{"formula": "Ca₃Ag₂Sn₄", "sg": "C2/m, #12", "xc": "r²SCAN", "nearest-neighbour Ag–Sn distance [angstrom]": 2.78, "nearest-neighbour Ca–Ag distance [angstrom]": 3.15, "nearest-neighbour Ca–Sn distance [angstrom]": 3.26}